Computed values

formula, space group, theory, result
La2OSeF2, "R-3m, no. 166", PBEsol, "unit cell volume (hexagonal axes, 36 atoms) 646.8 Å³"
ThZr2N4, "Cmcm, no. 63", r2SCAN, unit cell volume (28 atoms) 380.8 Å³; volume per atom 13.60 Å³